{"formula": "Fe7O8", "sg": "P-1", "xc": "r²SCAN+U", "mean Fe Bader volume [Å3]": 8.7, "mean O Bader volume [Å3]": 12.1}
{"formula": "β-germanium(IV) sulfide", "sg": "P2_1/c", "case": "Cl(S) defect, Wyckoff 4e, x = 0.22, y = 0.04, z = 0.38", "xc": "r²SCAN+rVV10 with HSE06 band edges", "charge-state transition level (0/+) referenced to the VBM [eV]": 1.98, "charge-state transition level (0/+) under the CBM [eV]": 1.49, "charge-state transition level (−/0) referenced to the VBM [eV]": 2.38, "charge-state transition level (−/0) under the CBM [eV]": 1.09}